Simulation summary

r²SCAN run on PtAgAsO₆ (No. 163) finished: constant-volume heat capacity at 50 K = 25.2 J/(mol K), constant-volume heat capacity at 100 K = 63.9 J/(mol K), constant-volume heat capacity at 200 K = 127.8 J/(mol K), constant-volume heat capacity at 298 K = 166.5 J/(mol K), constant-volume heat capacity at 600 K = 206.1 J/(mol K), constant-volume heat capacity at 1000 K = 217.8 J/(mol K)
r2SCAN+U run on VZrSi₂O₇ (No. 5) finished: constant-volume heat capacity at 50 K = 20 J/(mol K), constant-volume heat capacity at 100 K = 67 J/(mol K), constant-volume heat capacity at 200 K = 140 J/(mol K), constant-volume heat capacity at 298 K = 184 J/(mol K), constant-volume heat capacity at 600 K = 241 J/(mol K), constant-volume heat capacity at 1000 K = 261 J/(mol K)
r2SCAN+rVV10 run on As₂S₅ (arsenic(V) sulfide) (No. 15) finished: constant-volume heat capacity at 50 K = 54.6 J/(mol K), constant-volume heat capacity at 100 K = 97.3 J/(mol K), constant-volume heat capacity at 200 K = 140.0 J/(mol K), constant-volume heat capacity at 298 K = 156.8 J/(mol K), constant-volume heat capacity at 600 K = 169.4 J/(mol K), constant-volume heat capacity at 1000 K = 172.9 J/(mol K)
r2SCAN+rVV10 run on MgHg2CdTe4 (I-42m) finished: constant-volume heat capacity at 50 K = 107.2 J/(mol K), constant-volume heat capacity at 100 K = 158.4 J/(mol K), constant-volume heat capacity at 200 K = 186.4 J/(mol K), constant-volume heat capacity at 298 K = 193.6 J/(mol K), constant-volume heat capacity at 600 K = 197.6 J/(mol K), constant-volume heat capacity at 1000 K = 199.2 J/(mol K)
r²SCAN run on MnSr₃N₃ (No. 176) finished: constant-volume heat capacity at 50 K = 38.5 J/(mol K), constant-volume heat capacity at 100 K = 86.1 J/(mol K), constant-volume heat capacity at 200 K = 131.6 J/(mol K), constant-volume heat capacity at 298 K = 150.5 J/(mol K), constant-volume heat capacity at 600 K = 167.3 J/(mol K), constant-volume heat capacity at 1000 K = 172.2 J/(mol K)
r2SCAN+U run on Ni₃Cs₄F₁₀ (No. 64) finished: constant-volume heat capacity at 50 K = 124 J/(mol K), constant-volume heat capacity at 100 K = 233 J/(mol K), constant-volume heat capacity at 200 K = 342 J/(mol K), constant-volume heat capacity at 298 K = 381 J/(mol K), constant-volume heat capacity at 600 K = 413 J/(mol K), constant-volume heat capacity at 1000 K = 420 J/(mol K)
r²SCAN run on CuAl2-type NiTa₂ (No. 140) finished: constant-volume heat capacity at 50 K = 22.8 J/(mol K), constant-volume heat capacity at 100 K = 48.9 J/(mol K), constant-volume heat capacity at 200 K = 66.0 J/(mol K), constant-volume heat capacity at 298 K = 70.5 J/(mol K), constant-volume heat capacity at 600 K = 73.8 J/(mol K), constant-volume heat capacity at 1000 K = 74.4 J/(mol K)
r²SCAN run on Mg₂Ba (No. 194) finished: constant-volume heat capacity at 50 K = 33.0 J/(mol K), constant-volume heat capacity at 100 K = 57.3 J/(mol K), constant-volume heat capacity at 200 K = 69.6 J/(mol K), constant-volume heat capacity at 298 K = 72.3 J/(mol K), constant-volume heat capacity at 600 K = 74.1 J/(mol K), constant-volume heat capacity at 1000 K = 74.7 J/(mol K)
r²SCAN run on RhSrBaO₃ (No. 12) finished: constant-volume heat capacity at 50 K = 30.6 J/(mol K), constant-volume heat capacity at 100 K = 72.0 J/(mol K), constant-volume heat capacity at 200 K = 113.4 J/(mol K), constant-volume heat capacity at 298 K = 130.2 J/(mol K), constant-volume heat capacity at 600 K = 144.0 J/(mol K), constant-volume heat capacity at 1000 K = 147.6 J/(mol K)
r2SCAN+rVV10 run on PtGeSeS₂ (No. 12) finished: constant-volume heat capacity at 50 K = 32.0 J/(mol K), constant-volume heat capacity at 100 K = 66.0 J/(mol K), constant-volume heat capacity at 200 K = 100.0 J/(mol K), constant-volume heat capacity at 298 K = 112.0 J/(mol K), constant-volume heat capacity at 600 K = 121.5 J/(mol K), constant-volume heat capacity at 1000 K = 123.5 J/(mol K)
r2SCAN+rVV10 run on In₂TeSe₄ (No. 87) finished: constant-volume heat capacity at 50 K = 77.0 J/(mol K), constant-volume heat capacity at 100 K = 130.2 J/(mol K), constant-volume heat capacity at 200 K = 161.0 J/(mol K), constant-volume heat capacity at 298 K = 168.0 J/(mol K), constant-volume heat capacity at 600 K = 172.9 J/(mol K), constant-volume heat capacity at 1000 K = 174.3 J/(mol K)
r²SCAN run on CuMg₂ (No. 70) finished: constant-volume heat capacity at 50 K = 16.2 J/(mol K), constant-volume heat capacity at 100 K = 43.5 J/(mol K), constant-volume heat capacity at 200 K = 64.2 J/(mol K), constant-volume heat capacity at 298 K = 69.6 J/(mol K), constant-volume heat capacity at 600 K = 73.5 J/(mol K), constant-volume heat capacity at 1000 K = 74.4 J/(mol K); vs measured: heat capacity = 73.86 J/(mol K) (291 to 373 K, mean over 18-100 C)
r²SCAN run on Fe₆ScGe₄ (No. 166) finished: constant-volume heat capacity at 50 K = 54 J/(mol K), constant-volume heat capacity at 100 K = 154 J/(mol K), constant-volume heat capacity at 200 K = 232 J/(mol K), constant-volume heat capacity at 298 K = 254 J/(mol K), constant-volume heat capacity at 600 K = 270 J/(mol K), constant-volume heat capacity at 1000 K = 273 J/(mol K)
r²SCAN run on Fe₄YGe₂ (No. 136) finished: constant-volume heat capacity at 50 K = 42.0 J/(mol K), constant-volume heat capacity at 100 K = 104.3 J/(mol K), constant-volume heat capacity at 200 K = 150.5 J/(mol K), constant-volume heat capacity at 298 K = 163.1 J/(mol K), constant-volume heat capacity at 600 K = 171.5 J/(mol K), constant-volume heat capacity at 1000 K = 173.6 J/(mol K)
r²SCAN run on RhBaTeO₆ (No. 149) finished: constant-volume heat capacity at 50 K = 34.2 J/(mol K), constant-volume heat capacity at 100 K = 72.9 J/(mol K), constant-volume heat capacity at 200 K = 133.2 J/(mol K), constant-volume heat capacity at 298 K = 169.2 J/(mol K), constant-volume heat capacity at 600 K = 207.0 J/(mol K), constant-volume heat capacity at 1000 K = 217.8 J/(mol K)
r2SCAN+rVV10 run on C3H4N4 (P-1) finished: constant-volume heat capacity at 50 K = 25 J/(mol K), constant-volume heat capacity at 100 K = 46 J/(mol K), constant-volume heat capacity at 200 K = 73 J/(mol K), constant-volume heat capacity at 298 K = 102 J/(mol K), constant-volume heat capacity at 600 K = 172 J/(mol K), constant-volume heat capacity at 1000 K = 216 J/(mol K)